Calculated properties

## BaZn2Al3 (space group P6/mmm)
DFT-r2SCAN results
Ba 5p orbital occupancy per atom: 6.0
occupied Ba 5p band centre relative to E_F: -13.54 eV
Zn 3d orbital occupancy per atom: 9.9
occupied Zn 3d band centre relative to E_F: -7.87 eV
Al 3p orbital occupancy per atom: 2.8
occupied Al 3p band centre relative to E_F: -3.19 eV

## Ca3Cu2Zn7 (space group R-3m)
DFT-r2SCAN results
Cu 3d orbital occupancy per atom: 9.8
occupied Cu 3d band centre relative to E_F: -3.08 eV
Zn 3d orbital occupancy per atom: 10
occupied Zn 3d band centre relative to E_F: -7.40 eV

## K2AgMoBr6 (space group R-3m)
r2SCAN+U+rVV10 results
K 3p orbital occupancy per atom: 6.0
DOS-weighted average of E − E_VBM over occupied K 3p states: -13.09 eV
Ag 4d orbital occupancy per atom: 9.9
DOS-weighted average of E − E_VBM over occupied Ag 4d states: -2.27 eV
Mo 4d orbital occupancy per atom: 4.7
DOS-weighted average of E − E_VBM over occupied Mo 4d states: -2.72 eV

## Hf2Ni2InBi (space group I-42d)
DFT-r2SCAN results
Hf 5d orbital occupancy per atom: 3.0
DOS-weighted average of E − E_VBM over occupied Hf 5d states: -2.18 eV
Ni 3d orbital occupancy per atom: 8.8
DOS-weighted average of E − E_VBM over occupied Ni 3d states: -2.17 eV
In 5s orbital occupancy per atom: 1.2
DOS-weighted average of E − E_VBM over occupied In 5s states: -6.09 eV